Computed values

r²SCAN predicts that Hf2FePt9 (P4/mmm) has a Vzz(Fe) of 0.82 ×10²¹ V/m² and a η of the EFG at Fe of 0.98. r2SCAN+rVV10 predicts that C₁₉H₁₃BrO₃S (P-1) has a Vzz(S) of 1.15 ×10²¹ V/m², a η of the EFG at S of 0.58, a S quadrupolar coupling magnitude of 1.93 MHz, a position of the highest-frequency peak in the sulfur NQR spectrum of 1.02 MHz, a Vzz(Br) of 71.7 ×10²¹ V/m² and a η of the EFG at Br of 0.10. r²SCAN gives CuInZrS₃ (Cmcm) a Vzz(Cu) of -0.28 ×10²¹ V/m², a η of the EFG at Cu of 0.87, a Cu quadrupolar coupling magnitude of 1.50 MHz, a position of the highest-frequency peak in the copper NQR spectrum of 0.842 MHz, a Vzz(In) of -1.96 ×10²¹ V/m² and a η of the EFG at In of 0.62. r²SCAN gives Cr3P (I-4) a Vzz(P) of 1.70 ×10²¹ V/m² and a η of the EFG at P of 0.12. r²SCAN predicts that Sr₃Bi₉Ta₇SiO₃₆ (P1) has a Vzz(Si) of -4.67 ×10²¹ V/m² and a η of the EFG at Si of 0.21. r²SCAN predicts that CdGa₄As₄S (R3m) has a Vzz(Cd) of -8.76 ×10²¹ V/m², a η of the EFG at Cd of 0.00, a Vzz(S) of 5.86 ×10²¹ V/m², a η of the EFG at S of 0.00, a S quadrupolar coupling magnitude of 9.84 MHz and a position of the highest-frequency peak in the sulfur NQR spectrum of 4.92 MHz. r2SCAN+rVV10 gives CsHgScTe₃ (Cmcm) a Vzz(Cs) of 5.13 ×10²¹ V/m², a η of the EFG at Cs of 0.08, a Cs quadrupolar coupling magnitude of 0.426 MHz, a position of the highest-frequency peak in the cesium NQR spectrum of 0.091 MHz, a Vzz(Sc) of 2.39 ×10²¹ V/m² and a η of the EFG at Sc of 0.20. r²SCAN gives BiScIn₂O₆ (R3) a Vzz(Bi) of 13.3 ×10²¹ V/m², a η of the EFG at Bi of 0.00, a Bi quadrupolar coupling magnitude of 136 MHz, a position of the highest-frequency peak in the bismuth NQR spectrum of 22.7 MHz, a Vzz(Sc) of 1.43 ×10²¹ V/m² and a η of the EFG at Sc of 0.00. r²SCAN gives La₂PtAg (P2₁/m) a Vzz(Ag) of 8.81 ×10²¹ V/m² and a η of the EFG at Ag of 0.21. r2SCAN+rVV10 predicts that Y₄SnTe₂S (Imma) has a Vzz(Sn) of -0.72 ×10²¹ V/m², a η of the EFG at Sn of 0.72, a Vzz(S) of 1.15 ×10²¹ V/m², a η of the EFG at S of 0.45, a S quadrupolar coupling magnitude of 1.94 MHz and a position of the highest-frequency peak in the sulfur NQR spectrum of 1.00 MHz. r2SCAN+rVV10 gives CsCdAuTe₂ (Cmme) a Vzz(Cs) of 1.78 ×10²¹ V/m², a η of the EFG at Cs of 0.38, a Cs quadrupolar coupling magnitude of 0.148 MHz, a position of the highest-frequency peak in the cesium NQR spectrum of 0.031 MHz, a Vzz(Cd) of 3.09 ×10²¹ V/m² and a η of the EFG at Cd of 0.79. r²SCAN predicts that YAg2Ga2 (P4/nmm) has a Vzz(Y) of 3.88 ×10²¹ V/m² and a η of the EFG at Y of 0.00. r²SCAN predicts that YPu₅P₆ (C2/m) has a Vzz(Y) of 0.37 ×10²¹ V/m² and a η of the EFG at Y of 0.31. r2SCAN+U gives Mn₅Ti(PO₄)₆ (P1) a Vzz(Ti) of 0.55 ×10²¹ V/m², a η of the EFG at Ti of 0.60, a Ti quadrupolar coupling magnitude of 3.31 MHz and a position of the highest-frequency peak in the titanium NQR spectrum of 0.682 MHz. r2SCAN+U gives CaMn2O4 (Pbcm) a Vzz(Ca) of 2.17 ×10²¹ V/m², a η of the EFG at Ca of 0.46, a Ca quadrupolar coupling magnitude of 2.14 MHz, a position of the highest-frequency peak in the calcium NQR spectrum of 0.449 MHz, a Vzz(Mn) of 4.16 ×10²¹ V/m² and a η of the EFG at Mn of 0.69. r²SCAN predicts that ScZr₂Ni₂ (C2/m) has a Vzz(Sc) of -2.51 ×10²¹ V/m², a η of the EFG at Sc of 0.39, a Sc quadrupolar coupling magnitude of 13.4 MHz and a position of the highest-frequency peak in the scandium NQR spectrum of 2.82 MHz. r2SCAN+rVV10 gives C₁₂H₈Br₂O (Ccc2) a Vzz(O) of 17.6 ×10²¹ V/m², a η of the EFG at O of 0.65, an O quadrupolar coupling magnitude of 10.9 MHz, a position of the highest-frequency peak in the oxygen NQR spectrum of 3.05 MHz, a Vzz(Br) of 75.5 ×10²¹ V/m² and a η of the EFG at Br of 0.08. r²SCAN predicts that ordered Rb₀.₅Li₁.₅Se (C2/m) has a Vzz(Rb) of -2.63 ×10²¹ V/m², a η of the EFG at Rb of 0.84, a Rb quadrupolar coupling magnitude of 8.47 MHz and a position of the highest-frequency peak in the rubidium NQR spectrum of 4.71 MHz. r2SCAN+rVV10 predicts that PdZr2Te4 (C2/m) has a Vzz(Pd) of 1.16 ×10²¹ V/m², a η of the EFG at Pd of 0.46, a Pd quadrupolar coupling magnitude of 18.4 MHz, a position of the highest-frequency peak in the palladium NQR spectrum of 5.33 MHz, a Vzz(Zr) of -3.43 ×10²¹ V/m² and a η of the EFG at Zr of 0.10. r²SCAN predicts that Ba₂AgAu₄In₃ (P-4m2) has a Vzz(Ba) of -2.05 ×10²¹ V/m², a Ba quadrupolar coupling magnitude of 11.7 MHz, a position of the highest-frequency peak in the barium NQR spectrum of 5.86 MHz, a Vzz(Ag) of 5.22 ×10²¹ V/m² and a η of the EFG at Ag of 0.00. r²SCAN gives scheelite-type CaWO₄ a Vzz(Ca) of -1.23 ×10²¹ V/m², a η of the EFG at Ca of 0.00, a Ca quadrupolar coupling magnitude of 1.22 MHz, a position of the highest-frequency peak in the calcium NQR spectrum of 0.261 MHz, a Vzz(W) of 15.7 ×10²¹ V/m² and a η of the EFG at W of 0.00. r2SCAN+rVV10 predicts that Cs₈Sb₂Po (Immm) has a Vzz(Sb) of -5.38 ×10²¹ V/m², a η of the EFG at Sb of 0.07, a Sb quadrupolar coupling magnitude of 70.7 MHz, a position of the highest-frequency peak in the antimony NQR spectrum of 21.2 MHz, a Vzz(Po) of 18.2 ×10²¹ V/m² and a η of the EFG at Po of 0.13. r²SCAN gives BaRh2Sn2 (I4/mmm) a Vzz(Sn) of 8.63 ×10²¹ V/m² and a η of the EFG at Sn of 0.00. r2SCAN+U predicts that trirutile NiTa₂O₆ has a Vzz(Ni) of 0.97 ×10²¹ V/m², a η of the EFG at Ni of 0.33, a Ni quadrupolar coupling magnitude of 3.78 MHz, a position of the highest-frequency peak in the nickel NQR spectrum of 1.93 MHz, a Vzz(Ta) of 8.83 ×10²¹ V/m² and a η of the EFG at Ta of 0.90.